Crystal; Symmetry; Functional; Energy separation ΔE to the next valence band [eV]
Ag1 K5 O2 S1; P4/mmm; r2SCAN+rVV10; 0.00
alpha-NaFeO2-type SrHfN2; -; r²SCAN; 0.00
Na5Ti2Si2O9(PO4); P-1; r²SCAN; 0.02
Bi1 Li1 O3; Pccn; r²SCAN; 0.00
I1 La2 O8 Tl1; C2/m; r²SCAN; 0.27
Li1 Nd1 O4 Ti1; P4/nmm; r²SCAN; 0.00
Al1 Na3 O6 Sc2; C2/m; r²SCAN; 0.00
P2-type NaCoO2; -; r2SCAN+U; 0.05